1. CuY₃GeSe₇ (P6₃, No. 173), point defect Mg_Y, at the chemical potential limit most favorable to the defect: r2SCAN with HSE06 band edges (remark: further charges may be stable) formation energy with Fermi level at valence band top (charge 0) 1.41 eV, formation energy with Fermi level at valence band top (charge -1) 1.85 eV
2. TiMoAuAl5 (Pmm2): r2SCAN-L density of states within about 0.2 eV of the Fermi level 0.495 states/eV per atom
3. TiHfN(100) (Cmmm, No. 65), outermost layer Ti, subsurface Hf₂N₂: r2SCAN work function 3.62 eV
4. AgCu₃Sc₄ (P4/mmm, No. 123): r2SCAN states at the Fermi level per eV per atom of its element (Sc 3d) 0.79, states at the Fermi level per eV per atom of its element (Cu 3d) 0.11, states at the Fermi level per eV per atom of its element (Ag 4d) 0.055
5. Al₃IrZr₂ (R3̄m, No. 166): r2SCAN reflectance (450 nm) 49 %, reflectance (550 nm) 57 %, reflectance (633 nm) 61 %, reflectance (650 nm) 60 %
6. AlMgAg₂Se₄ (I4̄, No. 82): r2SCAN+rVV10 interband ε2 (0.5 eV) 14, interband ε2 (0.75 eV) 7.9, interband ε2 (1 eV) 4.2, interband ε2 (1.25 eV) 2.6, interband ε2 (1.5 eV) 1.9, interband ε2 (2 eV) 1.2
7. 4Hb-TaSe2 (P63/mmc), Cl substituting for Se (site 1 of 2), 1 in 24: PET-OMAD-S (machine-learned potential) (remark: doubtful: it includes the strain energy of another functional's geometry) substitution energy -0.77 eV
8. FeLiPO₄ (Pnma, No. 62), absolute temperature 300 K: r2SCAN+U frequency below which heat is carried (50%) 80 cm-1
9. CdZnTe2 (Cm): r2SCAN and r2SCAN+rVV10 (remark: signs depend on the cell's orientation) Pockels coefficient (r42) -1.10 pm/V, Pockels coefficient (r23) -1.09 pm/V, Pockels coefficient (r53) 0.40 pm/V, Pockels coefficient (r31) 0.22 pm/V
10. BaCrSe2F (P21/m), at 300 K: r2SCAN frequency below which heat is carried in 100 nm grains (50%) 56 cm-1, frequency below which heat is carried in 100 nm grains (90%) 138 cm-1
11. Y₈P₃NS₃ (R3̄m, No. 166): r2SCAN unscreened plasma energy of free electrons 3.07 eV, least unscreened plasma energy over polarisations 2.98 eV, lowest plasmon 16.53 eV, sunlight absorbed by an opaque piece 56 %, daylight through a 10 nm film 70 %, width of hyperbolic range 0.00 eV
12. B₅AlN₄P₂ (R3, No. 146), (0001) biaxial strain, ε_∥ = +1%, ε_⊥ = 0: PBEsol hole mass (harmonic mean over directions) 0.774 m_e, energy relative to the unstrained cell 3.612 meV/atom, mean in-plane stress, positive in tension 6.537 GPa
13. Ni₄CuSe₅ (C2/c, No. 15): r2SCAN+rVV10 net magnetic moment 0.00 μB per atom
14. Te₄Sb₃AsI₄ (Cm, No. 8): DSH theoretical band gap 1.27 eV
15. Ba₄O₃ (R3̄m, No. 166): r2SCAN+rVV10 net magnetic moment 0.00 μB per atom
16. ZnPd₂Mg₈ (C2/m, No. 12): r2SCAN states at the Fermi level per eV per atom of its element (Pd 4d) 0.086, states at the Fermi level per eV per atom of its element (Zn 3d) 0.004
17. CoMgSb (R3̄m, No. 166): r2SCAN mean Bader basin volume (Mg) 6.0 Å³, mean Bader basin volume (Co) 15.9 Å³, mean Bader basin volume (Sb) 32.1 Å³
18. MnCr2AsO8 (Cmmm): r2SCAN+U interband ε2 (3 eV) 3.4, interband ε2 (5 eV) 6.3
19. ordered Cd₀.₈Zn₀.₂S (R3m, No. 160): r2SCAN mean on site force constant (Cd) 100 N/m, mean on site force constant (Zn) 79 N/m, mean on site force constant (S) 129 N/m
20. Ru (101̄0)–MoSe₂ monolayer interface: r2SCAN+rVV10 unrelaxed work of separation 1.52 J/m², spacing 2.26 Å, work function of the contact 4.83 eV, change of vacuum level on adding the sheet -0.243 eV
21. TcSc₅(101) (C2/m, No. 12): r2SCAN work function 3.38 eV
22. Fr4Sb2Se5 (Cm): r2SCAN+rVV10 electrons per atom (filled shells, Sb 5s) 1.7, band centre from the valence band top (filled shells, Sb 5s) -8.51 eV, electrons per atom (filled shells, Sb 5p) 2.7, electrons per atom (filled shells, Se 4p) 4.9, band centre from the valence band top (filled shells, Se 4p) -1.26 eV
23. Y4Al4O11 (P1): r2SCAN gap slope with pressure -1.6 meV/GPa, theoretical gap slope with log volume 0.29 eV, theoretical least direct gap slope with log volume 0.05 eV, hydrostatic bulk modulus 184 GPa
24. Al₀.₂₅Ga₀.₇₅As₀.₈₁₂₅P₀.₁₈₇₅/GaAs heterojunction on a (001) GaAs₀.₈₁₂₅P₀.₁₈₇₅ substrate: HSE06 + spin-orbit coupling electron barrier from the first layer into the second -0.252 eV, hole barrier from the first layer into the second -0.252 eV, theoretical first layer's gap 1.852 eV, theoretical second layer's gap 1.348 eV